formula; space group; functional; heat capacity at constant pressure at 300 K (r2SCAN) [J/(mol K)]
K2Sr2ThO5; C2/m; r²SCAN, quasi-harmonic to first order, at constant pressure, with the electrons' part, if any; 227